Computed values

## Nb5Zn in Cmmm
DFT (PBEsol) results
density of electronic states g(E) within roughly 0.2 eV on either side of the Fermi level: 0.988 states/eV per atom
G_VRH: 54.21 GPa
isotropic Young's modulus in the Voigt–Reuss–Hill (VRH) scheme: 147.3 GPa
Poisson's ratio (Voigt–Reuss–Hill average): 0.359
polycrystalline longitudinal elastic wave velocity vl: 5.330 km/s
S-wave velocity of the polycrystalline material: 2.500 km/s

## SrTaO2 in C2/m
OFR2 results
density of electronic states g(E) within roughly 0.2 eV on either side of the Fermi level: 0.496 states/eV per atom
⟨vF⟩: 4.291 10⁵ m/s

## Ir2Rh in Immm, on the lattice of Ir2Ni
DFT (r2SCAN) results
density of electronic states g(E) within roughly 0.2 eV on either side of the Fermi level: 0.858 states/eV per atom
⟨vF⟩: 6.001 10⁵ m/s

## LaCuNiGe2 in I-4m2, using the LaCuAuGe2 cell parameters
DFT (PBEsol) results
density of electronic states g(E) within roughly 0.2 eV on either side of the Fermi level: 0.523 states/eV per atom
Drude ħω_p (rms average over x, y and z): 4.607 eV
in-plane Drude plasma frequency: 4.163 eV
intraband plasma frequency ωp (E ∥ c): 5.386 eV
bulk resistivity × MFP, directional mean: 13.80 10⁻¹⁶ Ω m²
(ρλ)_ab: 16.33 10⁻¹⁶ Ω m²

## Pb2CuO2Cl2 in I4/mmm
r2SCAN+rVV10 results
density of electronic states g(E) within roughly 0.2 eV on either side of the Fermi level: 0.141 states/eV per atom

## ordered Sn0.6Ge0.1Si0.3 in R3m, +3% (0001) biaxial strain
TPSS results
remark: doubtful: the k-mesh, or the interpolation on it, may be too coarse
density of electronic states g(E) within roughly 0.2 eV on either side of the Fermi level: 0.087 states/eV per atom

## Ta3W2Mo3 in Immm, +2.4% strain along [010], no Poisson relaxation
OFR2 results
density of electronic states g(E) within roughly 0.2 eV on either side of the Fermi level: 0.490 states/eV per atom

## fluorite-type PtSn2, +1.2% (110) biaxial strain
OFR2 results
density of electronic states g(E) within roughly 0.2 eV on either side of the Fermi level: 0.343 states/eV per atom
⟨vF⟩: 8.697 10⁵ m/s
strain energy per atom: 2.701 meV atom⁻¹
mean in-plane stress σ∥ (positive = tensile): 1.639 GPa